Simulation summary

Formula; Space group; Theory; Result
ZrMoN; P4/nmm; SG4; "unit cell volume 79.03 Å³; number of formula units Z 2"
SrCa3S4; P4/mmm; mBEEF; "unit cell volume 199.3 Å³; number of formula units Z 1"
SrHgCdF6; Imm2; r2SCAN+rVV10; "unit cell volume 256.5 Å³; number of formula units Z 2"
Cd3InGa2As3S3; Pmm2; r2SCAN; unit cell volume (12 atoms) 299.2 Å³
YInAlN3; P3m1; PET-OMat-S (machine-learned potential); "unit cell volume 72.39 Å³; number of formula units Z 1"
KBiO2; R-3m; PBE+D4; unit cell volume (hexagonal axes, Z = 3) 212.0 Å³
Hf3Be4C5; R-3m; r2SCAN; "unit cell volume (hexagonal axes) 357.8 Å³; number of formula units Z 3; volume per atom 9.940 Å³"
α-CsReO4; I41/amd; r2SCAN; unit cell volume (24 atoms) 515.6 Å³
rock-salt rhodium mononitride; -; r2SCAN; "unit cell volume 79.84 Å³; number of formula units Z 4"
LiPtAl2; Fm-3m; PBEsol; "unit cell volume (16 atoms) 220.0 Å³; volume per atom 13.75 Å³"
LaInAl2O6; R32; LDA; "unit cell volume (hexagonal axes) 306.3 Å³; number of formula units Z 3"
Ca2CuGe2; C2/m; r2SCAN; "unit cell volume (Z = 4) 424.0 Å³; volume per atom 21.20 Å³"
BaCu2TiO3Se; P1; r2SCAN+D3(BJ)-ATM; "unit cell volume 135.4 Å³; number of formula units Z 1; volume per atom 16.92 Å³"
SrPb3; Pm-3m; SCAN; "unit cell volume (Z = 1) 123.8 Å³; volume per atom 30.95 Å³"
LuAuSSe; R-3m; r2SCAN+D4; unit cell volume (hexagonal axes, Z = 6) 533.9 Å³
C11H10Cl4N2Pd; P-1; r2SCAN+rVV10; "unit cell volume 668.1 Å³; number of formula units Z 2"
Al2SeS; P-3m1; PBE+D3(BJ); "unit cell volume 183.6 Å³; number of atoms in the cell 8"
In3Al3P5Bi; Cm; PBEsol; "unit cell volume 587.1 Å³; number of atoms in the cell 24"
SrBeSi2As4; I-4; r2SCAN+rVV10; "unit cell volume 356.6 Å³; number of formula units Z 2"
ThPoSe; Pnma; r2SCAN+rVV10; "unit cell volume 350.0 Å³; number of formula units Z 4"
BiPSeTe2; R3m; optB88-vdW; "unit cell volume (hexagonal axes) 449.5 Å³; number of formula units Z 3"
AlC6; P6/mmm; PBE; "unit cell volume 101.4 Å³; number of atoms in the cell 7; volume per atom 14.49 Å³"
Ta5W3; Cmmm; PET-MAD-S 1.6 (machine-learned potential); "unit cell volume 274.0 Å³; number of formula units Z 2"
ilmenite-type LN; R-3; SevenNet-0 (machine-learned potential); "unit cell volume (hexagonal axes) 350.6 Å³; number of atoms in the cell 30"